[r2SCAN+rVV10] C22H26CuF6N6O2Si in P-1: cell volume V (64 atoms) = 579.8 Å³, volume per atom = 9.060 Å³
[DFT (PBEsol)] TiNbAu in P4/nmm: volume of the conventional unit cell = 100.6 Å³, number of atoms in the cell = 6, volume per atom = 16.77 Å³
[r2SCAN meta-GGA] GeNb3Se6 in P63/mcm: volume of the unit cell = 448.4 Å³, number of formula units Z = 2
[r2SCAN meta-GGA] LiBrO4·H2O in C2/c: unit cell volume (72 atoms) = 784.1 Å³
[PET-MAD-S 1.6 (machine-learned potential)] V2N (divanadium nitride) in P-3m1: cell volume V = 30.80 Å³, number of formula units Z = 1
[r2SCAN+rVV10] PbTe2 in I4/mcm: unit cell volume = 396.4 Å³, number of formula units Z = 4
[r2SCAN meta-GGA] GaSc3N3As in P3m1: cell volume V = 129.9 Å³, number of atoms in the cell = 8
[r2SCAN meta-GGA] PrMn2Sb3O12 in P2: unit cell volume (18 atoms) = 230.2 Å³
[DFT (PBEsol)] EuI2 (europium(II) iodide) in Pnma: unit-cell volume (Z = 4) = 470.6 Å³, volume per atom = 39.22 Å³
[MACE-MPA-0 (machine-learned potential)] GaAlPSb in Pmm2: unit cell volume = 99.30 Å³, number of formula units Z = 1
[r2SCAN+rVV10] mercury indium sulfide HgIn2S2 in P-3m1: volume of the conventional unit cell (Z = 2) = 276.2 Å³
[r2SCAN+SOC] intermetallic Cd5Ir6Al in Immm: volume of the unit cell (Z = 2) = 385.9 Å³